First-principles data

InBN₂ (P3m1) by GGA-PBEsol -> D_calc 6.143 g/cc, average distance from each atom to its closest neighbor 1.702 Å, a-axis lattice constant 3.040 Å, lattice constant c 5.189 Å, mean In-site bond distance (CN = 4) 2.077 Å
Y₂SbO₅ (P1) by r2SCAN+rVV10 -> D_calc 5.73 g/cc, signed distance to the hull of all other phases (positive above) 65 meV/atom, E_coh 6.29 eV atom⁻¹
melt-quenched amorphous germanium-antimony-tellurium-selenium (31 at.% Ge, 37 at.% Sb, 27 at.% Te and 5 at.% Se) by r2SCAN+rVV10 (remark: a learned potential made the glass) -> material density 5.71 g/cc
Mg2PdO4 (P4122) by r2SCAN+rVV10 -> D_calc 4.81 g/cc, signed distance to the hull of all other phases (positive above) -12 meV/atom, E_coh 4.78 eV atom⁻¹